{"formula": "hexagonal Zr3Al3C5(0001) deposited on tetragonal Ga2AsP(100) [zincblende (110)]", "xc": "r2SCAN+rVV10", "remark": "this method failed a lab check: work of separation", "W_sep [J/m2]": 1.93}